Calculated properties

orthorhombic CsNdZnTe3 in Cmcm, #63 by r2SCAN+rVV10 → incompressibility 21 GPa
Y3RhPd2InSn2 in Amm2 by r²SCAN → incompressibility 104 GPa
tetragonal Ni5ZnSe in P4/mmm, #123 by r²SCAN → incompressibility 173 GPa
Ba2CrMn2P2O2 in P4/mmm by r²SCAN → incompressibility 73 GPa
tetragonal Zr8Rh3Cu in P4/mmm, #123 by r²SCAN → incompressibility 133 GPa
rhombohedral Co4MnVS8 in R3m, #160 by PET-OMat-S (machine-learned potential) → incompressibility 94 GPa
orthorhombic Sc4As3Se in Cmmm, #65 by r²SCAN → incompressibility 92 GPa
hexagonal CsLaAu2Bi2 in P63/mmc, #194 by r²SCAN → incompressibility 35 GPa
orthorhombic Y3AsTe2 in Immm, #71 by r2SCAN+rVV10 → incompressibility 71 GPa
monoclinic Bi2W3O10(TeO3)2 in C2/c, #15 by r²SCAN → incompressibility 57 GPa
Ba2MgAg4Zn3 in P-4m2 by r²SCAN → incompressibility 47 GPa
monoclinic Ba2PtAs2 in C2/m, #12 by r2SCAN+rVV10 → incompressibility 55 GPa
trigonal InTiSbO6 in P-31c, #163 by r²SCAN → incompressibility 177 GPa
monoclinic V3CrAl in C2/m, #12 by r²SCAN → incompressibility 128 GPa
rhombohedral ordered Cd0.75Hg0.25Se0.25Te0.75 in R3m, #160 by PET-OMAD-S (machine-learned potential) → incompressibility 42 GPa
InAl2 in R-3m by MACE-MPA-0 (machine-learned potential) → incompressibility 43 GPa
monoclinic SrYAuS3 in C2/m, #12 by PBEsol → incompressibility 67 GPa
monoclinic In4NP2As in Pm, #6 by GFN1-xTB (tight binding) → incompressibility 62 GPa
orthorhombic Ti2V2CN3 in Cmmm, #65 by PET-OMat-S (machine-learned potential) → incompressibility 270 GPa
monoclinic Hf3Cu4Zn2 in C2/m, #12 by r²SCAN → incompressibility 117 GPa
monoclinic MgPb2I6 in C2/m, #12 by MACE-MPA-0+D3(BJ) (machine-learned potential) → incompressibility 14 GPa
ScZr4N4 in C2/m by r²SCAN → incompressibility 207 GPa
orthorhombic Tc3Fe13 in Amm2, #38 by r²SCAN → incompressibility 196 GPa
cubic Sc2GeSe4 in Fd-3m, #227 by GAM → incompressibility 45 GPa
tetragonal ZrNbNi2Ge4 in P4mm, #99 by r²SCAN → incompressibility 147 GPa
tetragonal vanadyl phosphate in P4/nmm, #129, initially P4/nmm by PBEsol → incompressibility 51 GPa
tetragonal Mg2HfZn3 in P4/mmm, #123 by PBEsol → incompressibility 73 GPa
orthorhombic CuGaSnS4 in Imma, #74 by r2SCAN+rVV10 → incompressibility 89 GPa
tetragonal ScTi2GaC in P4/mmm, #123 by r²SCAN → incompressibility 141 GPa
BaSr2Ga2Al3 in P63/mmc by r²SCAN → incompressibility 44 GPa
B20 rhodium silicide by r²SCAN → incompressibility 246 GPa
tetragonal iron(II,III) oxide in P41, #76 by r2SCAN+U → incompressibility 188 GPa [measured: Fe3O4 (magnetite, Fd-3m): bulk modulus 181 GPa (single crystal, isothermal, diamond anvil cell XRD)]